First-principles data

YTeSe (#71)
functional: r²SCAN+rVV10
unit cell volume (Z = 4): 331.1 Å³
volume per atom: 27.59 Å³

Cr2Ni3Te4 (#84)
functional: DFT-r2SCAN
cell volume (Z = 2): 359.6 Å³

Cd2ZnC10N4O8H14Cl4 (#2)
functional: r²SCAN+rVV10
unit-cell volume: 509.3 Å³
number of atoms in the cell: 43

RhZnF6 (#143)
functional: DFT-r2SCAN
cell volume (Z = 3): 291.6 Å³

PtNa2S3 (#12)
functional: r²SCAN+rVV10
cell volume (24 atoms): 452.6 Å³

MoGeSi (#107)
functional: DFT-PBEsol
unit cell volume: 84.41 Å³
number of formula units Z: 2

AgY6Ca (#187)
functional: DFT-r2SCAN
volume of the unit cell (Z = 1): 249.9 Å³

SnTiO2Se (Pmm2)
functional: DFT-r2SCAN
remark: doubtful: it relaxed to a cell whose proportions differ from the given one's by over 8%
conventional cell volume (Z = 1): 92.15 Å³